Simulation summary

orthorhombic TiMnSb (titanium manganese antimonide) [Pnma, No. 62] | r2SCAN + spin-orbit coupling | Ti orbital magnetic moment (spin quantization axis along a): -0.023 μ_B
hexagonal intermetallic TaCoIr [P6_3/mmc, No. 194] | r2SCAN + spin-orbit coupling | orbital moment of Ta for c-axis magnetisation: -0.009 μ_B | Ta orbital magnetic moment (spin quantization axis along a): -0.008 μ_B | Co orbital magnetic moment (spin quantization axis along a): 0.058 μ_B